## trigonal YbIn2Sb2 (space group #164)
r2SCAN results
volume of the conventional unit cell (Z = 1): 155.5 Å³

## rhombohedral Y2GeAt2 (space group #166)
r²SCAN+rVV10 results
volume of the conventional unit cell (hexagonal axes): 507.9 Å³
number of atoms in the cell: 15

## TaNbCo2Al4 (space group P-4m2)
OFR2 results
volume of the conventional unit cell: 114.6 Å³
number of formula units Z: 1

## monoclinic Gd2Ge2WSiO12 (space group #5)
r²SCAN+U results
volume of the conventional unit cell: 420.1 Å³
number of formula units Z: 2
volume per atom: 11.67 Å³